DFT results

| formula | symmetry | system | functional | perpendicular strain ε⊥ along the (0001) normal [%] |
|---|---|---|---|---|
| rhombohedral RbLi2SbBr6 | R-3 | -0.8% isotropic strain within the (0001) plane | HSE06 hybrid DFT | 0.520 |